Calculated properties

[PBEsol+D3] Sn₄Pb [P3̄m1], lattice fixed to that of In₄Pb: electronic density of states near the Fermi level (within about 0.2 eV) = 0.505 states/eV per atom
[DFT (r2SCAN)] TiNiCu₂ [P2₁/m]: electronic density of states near the Fermi level (within about 0.2 eV) = 0.599 states/eV per atom
[DFT (PBEsol)] LaPtGaN [P4/nmm], uniaxial ε_[100] = +2.4%, ε_⊥ = 0: electronic density of states near the Fermi level (within about 0.2 eV) = 0.330 states/eV per atom, strain energy = 4.831 meV atom⁻¹, axial stress under uniaxial loading (tensile positive) = 4.017 GPa
[MN12-SX] ordered Ga₀.₇₅Al₀.₂₅P₀.₂₅Sb₀.₇₅ [R3m]: electronic density of states near the Fermi level (within about 0.2 eV) = 0.025 states/eV per atom
[r2SCAN+SOC] Hf2InB2 [Cmmm], on the lattice of Ti2InB2: electronic density of states near the Fermi level (within about 0.2 eV) = 0.269 states/eV per atom
[DFT (LDA)] PtCo₂PdNi₄ [P4̄m2]: electronic density of states near the Fermi level (within about 0.2 eV) = 1.287 states/eV per atom, spin polarization ratio near the Fermi energy = -64.63 %, highest spin moment of any atom = 1.761 Bohr magnetons
[DFT (r2SCAN)] La2AgCu [Pmn21], (010) surface, 15.0 Å film: electronic density of states near the Fermi level (within about 0.2 eV) = 0.850 states/eV per atom
[r2SCAN+SOC] Ca₃Ag₂ [P4/mbm], (100) facet, slab thickness = 4.0 Å (remark: doubtful): electronic density of states near the Fermi level (within about 0.2 eV) = 0.783 states/eV per atom
[DFT (PBEsol)] Ti₂PdN [R3̄m]: electronic density of states near the Fermi level (within about 0.2 eV) = 0.594 states/eV per atom, Fermi-surface average of v_F = 3.121 10⁵ m/s, Hill-averaged shear modulus G_H = 86.61 GPa, modulus of elasticity (Hill average) = 227.5 GPa, elastic stiffness constant C11 = 359.8 GPa, elastic stiffness constant C12 = 121.7 GPa
[DFT (PBEsol)] BaCa₂Ga₄ [Immm]: electronic density of states near the Fermi level (within about 0.2 eV) = 0.777 states/eV per atom
[hybrid DFT (HSE06)] La₃FeBi [R3m], +2% biaxial (0001) strain at constant perpendicular cell length: electronic density of states near the Fermi level (within about 0.2 eV) = 0.683 states/eV per atom, strain energy = 8.991 meV atom⁻¹, average in-plane normal stress (+ tensile, − compressive) = 2.269 GPa
[r2SCAN+D3(BJ)] NbCdCl4 [C2/m]: electronic density of states near the Fermi level (within about 0.2 eV) = 0.223 states/eV per atom
[OFR2] Mg₄RhCu [I422], strained +2.25% in shear between [110] and [001]: electronic density of states near the Fermi level (within about 0.2 eV) = 0.244 states/eV per atom
[DFT (r2SCAN)] PtNiGe₂ [P2₁/m], (010) facet, slab thickness = 7.2 Å: electronic density of states near the Fermi level (within about 0.2 eV) = 0.491 states/eV per atom
[r2SCAN+D3(BJ)-ATM] ZrNbSn [I4/mmm], (001) facet, slab thickness = 15.4 Å: electronic density of states near the Fermi level (within about 0.2 eV) = 0.614 states/eV per atom
[DFT (PBEsol)] Mn₂PtSn [F4̄3m] (remark: not the ground state): electronic density of states near the Fermi level (within about 0.2 eV) = 0.940 states/eV per atom, Fermi-surface average of v_F = 1.306 10⁵ m/s, spin polarization ratio near the Fermi energy = 88.51 %, Hill-averaged shear modulus G_H = 34.46 GPa, modulus of elasticity (Hill average) = 88.22 GPa, elastic stiffness constant C11 = 73.99 GPa